Simulation summary

r2SCAN+U run on monoclinic CaCoGe2O6 (C2/c, No. 15) finished: mass density = 4.72 g cm⁻³, formation energy ΔE_cp relative to the most competing phases = -1 meV atom⁻¹
r²SCAN run on orthorhombic MgHg3STe3 (Amm2, No. 38) finished: mass density = 6.638 g cm⁻³, nearest-neighbor distance averaged over all atoms = 2.684 Å, unit-cell parameter a = 4.533 Å, cell length b = 9.034 Å, c lattice constant = 12.72 Å, average distance from the Hg site to its 4 nearest neighbors = 2.773 Å
r²SCAN run on tetragonal Au4Hg2Cd3 (I4/mmm, No. 139) finished: mass density = 14.28 g cm⁻³, formation energy ΔE_cp relative to the most competing phases = 54 meV atom⁻¹, cohesive energy = 2.08 eV per atom, density of states at the Fermi level = 0.30 per eV per atom
r2SCAN+rVV10 run on amorphous Sn–Sb–Se (8 at.% Sn, 34 at.% Sb and 58 at.% Se) (remark: a learned potential made the glass) finished: ρ = 5.297 g cm⁻³, E-modulus = 20.935 GPa, average CN = 2.640, average bond length = 2.676 Å, energy of formation ΔE_f = -0.219 eV per atom
r2SCAN+rVV10 run on monoclinic Ag32Sn7ReSe32 (Cm, No. 8) finished: mass density = 6.70 g cm⁻³, formation energy ΔE_cp relative to the most competing phases = 62 meV atom⁻¹, cohesive energy = 3.23 eV per atom, density of states at the Fermi level = 0.07 per eV per atom
r²SCAN run on WMo8 (I4/mmm) finished: mass density = 11.20 g cm⁻³, formation energy ΔE_cp relative to the most competing phases = 5 meV atom⁻¹, cohesive energy = 5.89 eV per atom, density of states at the Fermi level = 0.56 per eV per atom
r²SCAN run on monoclinic TlY2Ta3O12 (P2/c, No. 13) finished: mass density = 8.18 g cm⁻³, formation energy ΔE_cp relative to the most competing phases = 9 meV atom⁻¹, cohesive energy = 6.88 eV per atom
r²SCAN run on monoclinic MgScAlO4 (P2/m, No. 10) finished: mass density = 3.54 g cm⁻³, formation energy ΔE_cp relative to the most competing phases = 36 meV atom⁻¹, cohesive energy = 6.35 eV per atom
r2SCAN+rVV10 run on trigonal ordered Cd0.75Zn0.25Te (P3m1, No. 156) finished: mass density = 5.75 g cm⁻³, formation energy ΔE_cp relative to the most competing phases = 20 meV atom⁻¹, cohesive energy = 2.46 eV per atom
r²SCAN run on NbTa7 (P4/mmm) finished: mass density = 15.64 g cm⁻³, nearest-neighbor distance averaged over all atoms = 2.861 Å, unit-cell parameter a = 4.680 Å, c lattice constant = 6.589 Å, average distance from the Nb site to its 8 nearest neighbors = 2.860 Å
r²SCAN run on spinel MgV2O4 finished: mass density = 4.27 g cm⁻³, formation energy ΔE_cp relative to the most competing phases = -20 meV atom⁻¹, cohesive energy = 5.97 eV per atom; vs observed: density = 4.31 g/cm³ (magnesiocoulsonite)
r²SCAN run on tetragonal V3Pt4 (I4/mmm, No. 139) finished: mass density = 15.13 g cm⁻³, nearest-neighbor distance averaged over all atoms = 2.600 Å, unit-cell parameter a = 3.226 Å, c lattice constant = 19.67 Å, V-site bond distance averaged over the first neighbor shell = 2.807 Å
r²SCAN run on YSb3Se6 (R3m) finished: mass density = 5.42 g cm⁻³, formation energy ΔE_cp relative to the most competing phases = 44 meV atom⁻¹, cohesive energy = 3.41 eV per atom
r²SCAN run on amorphous Ni57Ta43 (remark: a learned potential made the glass) finished: ρ = 13.4 g cm⁻³
r²SCAN run on rhombohedral ScWN3 (R3c, No. 161) finished: mass density = 7.78 g cm⁻³, cohesive energy = 6.38 eV per atom
r²SCAN run on monoclinic GdBiO3 (Cc, No. 9) finished: mass density = 8.56 g cm⁻³, formation energy ΔE_cp relative to the most competing phases = 112 meV atom⁻¹, cohesive energy = 5.39 eV per atom
r2SCAN+rVV10 run on trigonal YAuTeS (P3m1, No. 156) finished: mass density = 6.93 g cm⁻³, formation energy ΔE_cp relative to the most competing phases = 224 meV atom⁻¹, cohesive energy = 4.59 eV per atom
r2SCAN+U run on rhombohedral CoPtO3 (R-3, No. 148) finished: mass density = 9.28 g cm⁻³, formation energy ΔE_cp relative to the most competing phases = 55 meV atom⁻¹
r²SCAN run on tetragonal LaVO4 (I41/amd) finished: mass density = 4.63 g cm⁻³, formation energy ΔE_cp relative to the most competing phases = -172 meV atom⁻¹, cohesive energy = 6.60 eV per atom
r²SCAN run on hexagonal NbRu7 (P-6m2, No. 187) finished: mass density = 11.85 g cm⁻³, nearest-neighbor distance averaged over all atoms = 2.643 Å, unit-cell parameter a = 2.725 Å, c lattice constant = 17.45 Å, average distance from the Nb site to its 12 nearest neighbors = 2.788 Å
r²SCAN run on rhombohedral Ti2CO (R-3m, No. 166) finished: mass density = 5.14 g cm⁻³, formation energy ΔE_cp relative to the most competing phases = -9 meV atom⁻¹, cohesive energy = 6.91 eV per atom, density of states at the Fermi level = 0.41 per eV per atom
r2SCAN+rVV10 run on triclinic CoGaSe3 (P1, No. 1) finished: mass density = 5.52 g cm⁻³, formation energy ΔE_cp relative to the most competing phases = 42 meV atom⁻¹, cohesive energy = 3.71 eV per atom, density of states at the Fermi level = 0.08 per eV per atom
r2SCAN+rVV10 run on amorphous titanium zirconium oxide (Ti0.64Zr0.36O2) (remark: a learned potential made the glass) finished: ρ = 4.583 g cm⁻³, E-modulus = 135.217 GPa, average cation CN = 6.114, average bond length = 2.024 Å, energy of formation ΔE_f = -3.430 eV per atom
r²SCAN run on tetragonal La5Pd2In (I4/mcm, No. 140) finished: mass density = 7.08 g cm⁻³